DFT results

DFT (r2SCAN) predicts that GaAlBi (space group P$\bar{1}$, No. 2) has a width of the hyperbolic region of 0.00 eV and a mean imaginary dielectric constant ε₂ due to interband transitions at wavelengths of 800 to 2500 nm of 64. r2SCAN+U predicts that Fe2Al9Si4O24 (space group C2/m) (remark: has imaginary modes) has a lowest phonon frequency ω$_{min}$ (imaginary shown as negative) of -371 1/cm. DFT (r2SCAN) predicts that HfZrGe (space group P-62m) has a mean imaginary dielectric constant ε₂ due to interband transitions at wavelengths of 800 to 2500 nm of 23. DFT-PBEsol gives WPt2 (space group Immm) an E$_{f}$ of -0.36 eV/atom. DFT (r2SCAN) gives LiCaRhH$_{6}$ (space group F$\bar{4}$3m, No. 216) a ΔE$_{hull}$ of 0.0 meV atom⁻¹, an E$_{coh}$ of 3.14 eV/atom and a mass density of 3.05 g/cc. r2SCAN+rVV10 predicts that amorphous Al47Si33Hf20 oxide (remark: a learned potential made the glass) has a ρ of 4.291 g/cc, a Young's modulus of 111.447 GPa, a mean cationic coordination number ⟨CN⟩ of 4.667, a bond length (mean) of 1.835 Å and a formation energy per atom (E$_{form}$) of -3.201 eV/atom. DFT (r2SCAN) gives Mg$_{14}$InBi (space group P$\bar{6}$m2, No. 187) an intraband plasma frequency of 4.69 eV, a Fermi-surface rms average of v$_{F}$ of 7.58 ×10⁵ m/s, a product of electrical resistivity ρ and carrier mean free path λ of 17.9 ×10⁻¹⁶ Ω m², a ħω_p,min of 4.51 eV, a largest principal value of ω$_{p}$ of 5.02 eV and a product of bulk resistivity and mean free path (ρ$_{0λ}$) along the optimal axis of 16.2 ×10⁻¹⁶ Ω m². r2SCAN+rVV10 predicts that K$_{3}$InBi$_{2}$ (space group Ibam, No. 72) has a calculated band gap of 0.60 eV. DFT (r2SCAN) gives TbNiIn2 (space group Cmcm) an occupation n_5p per In atom of 2.3 and an occupied In 5p band center relative to the Fermi level of -2.83 eV. r2SCAN+U predicts that CsFeCr2O8 (space group P-3) has an average Bader charge of Cs of 0.93 e, an average Bader charge of Fe of 2.05 e, an average Bader charge of Cr of 2.22 e and an average Bader charge of O of -0.93 e. DFT (r2SCAN) gives HfNiH$_{3}$ (space group Cmcm, No. 63) a bulk modulus K of 172 GPa. DFT (r2SCAN) predicts that Sc$_{4}$Ni$_{3}$Al$_{16}$ (space group P4/mmm, No. 123) has a density of states at the Fermi energy of 0.23 per eV per atom.